DFT results

crystal, symmetry, method, result
Heusler MgNi2Sn, -, r²SCAN, unit cell volume (Z = 4) 228.0 Å³; volume per atom 14.25 Å³
Mn3Pd3Pt2Ni2, P4mm, GGA-PBEsol, unit cell volume 134.7 Å³; number of formula units Z 1; volume per atom 13.47 Å³
TiO2-II, Pbcn, CHGNet 0.3.0 (machine-learned potential), unit cell volume 126.6 Å³; number of atoms in the cell 12
B1 CsF, -, r2SCAN+rVV10, unit cell volume (Z = 4) 210.6 Å³
Ti6InGaN2, Fm-3m, optB88-vdW, unit cell volume 571.3 Å³; number of atoms in the cell 40
ZrS2, P21/c, LDA, unit cell volume 233.4 Å³; number of atoms in the cell 12; volume per atom 19.45 Å³
defect chalcopyrite MgGa2Se4, -, r2SCAN+rVV10, unit cell volume 351.3 Å³; number of atoms in the cell 14
AgAuInGaTe3Se, P1, r²SCAN, unit cell volume 246.5 Å³; number of atoms in the cell 8; volume per atom 30.81 Å³
TaMo2BC, Pmc21, MACE-MPA-0 (machine-learned potential), unit cell volume 116.1 Å³; number of atoms in the cell 10
Na3TaSe3S, Cm, r2SCAN+D3(BJ), unit cell volume 483.0 Å³; number of atoms in the cell 16; volume per atom 30.19 Å³
La(SeO4)Br, Pc, r²SCAN, unit cell volume (Z = 4) 455.0 Å³; volume per atom 16.25 Å³
Y2VNiO6, R-3, MACE-MPA-0 (machine-learned potential), "unit cell volume (hexagonal axes, Z = 3) 348.5 Å³"
Cs2FeVF6, Fm-3m, r2SCAN+U, unit cell volume 626.0 Å³; number of formula units Z 4
GdCN2F, Cmcm, GGA-PBEsol, unit cell volume (Z = 4) 236.1 Å³; volume per atom 11.81 Å³
CaGa3, Pm-3m, LDA, unit cell volume 74.44 Å³; number of atoms in the cell 4
Mg2InVO6, Cc, PET-OMat-S (machine-learned potential), unit cell volume 496.8 Å³; number of atoms in the cell 40; volume per atom 12.42 Å³